Be3SiP2Se2 [No. 115]
functional: r2SCAN
magnetic moment per formula unit: 0.00 μB

BaSiB2O6 [P1]
functional: r2SCAN
magnetic moment per formula unit: 0.00 μB

K2Ba4Fe4Sn3O17 [No. 155]
functional: HSE06
magnetic moment per formula unit: 0.00 μB

Bi2GeSe4 [No. 166]
functional: r²SCAN+D4
magnetic moment per formula unit: 0.00 μB

Ni9O10 [P2/m]
functional: r²SCAN+U
remark: the magnetic order is undecided
magnetic moment per formula unit: 2.00 μB

ZnWN2 [No. 186]
functional: r²SCAN+rVV10
magnetic moment per formula unit: 0.00 μB

BeSiBN3 [No. 21]
functional: r2SCAN
magnetic moment per formula unit: 0.00 μB

BaIn2 [No. 74]
functional: r2SCAN
magnetic moment per formula unit: 0.00 μB

K6SbCl3 [No. 31]
functional: r²SCAN+rVV10
magnetic moment per formula unit: 0.00 μB

LiPaN2 [R-3m]
functional: rev-vdW-DF2
magnetic moment per formula unit: 0.00 μB

CsZnGaF6 [Imma]
functional: HSE06
magnetic moment per formula unit: 0.00 μB

RbAuS [No. 63]
functional: r2SCAN
magnetic moment per formula unit: 0.00 μB

SrAg2Si2 [No. 139]
functional: r2SCAN
magnetic moment per formula unit: 0.00 μB

Fe2Co2B [Pm]
functional: r2SCAN
remark: the magnetic order is undecided
magnetic moment per formula unit: 8.0 μB

IrCo [No. 221]
functional: r²SCAN+SOC
remark: not the ground state
magnetic moment per formula unit: 3.28 μB

Au2TlAl3 [R-3m]
functional: r2SCAN
magnetic moment per formula unit: 0.00 μB

PtS2 [P63mc]
functional: r²SCAN+rVV10
magnetic moment per formula unit: 0.00 μB

AgAuS [No. 12]
functional: PBEsol
magnetic moment per formula unit: 0.00 μB

PdXe2F2 [No. 139]
functional: r2SCAN
magnetic moment per formula unit: 0.12 μB

bismuth trioxide (Bi2O3) [No. 2]
functional: r²SCAN+D4
magnetic moment per formula unit: 0.00 μB

NbPtAl [No. 216]
functional: r²SCANh
magnetic moment per formula unit: 0.00 μB

TbCd3 [No. 194]
functional: r2SCAN
remark: 4f moments left out
magnetic moment per formula unit: 0.00 μB

Sr2Rh3Cu [R-3m]
functional: r2SCAN
magnetic moment per formula unit: 0.00 μB

Ca3Ti2O7 [No. 36]
functional: HSEsol
magnetic moment per formula unit: 0.00 μB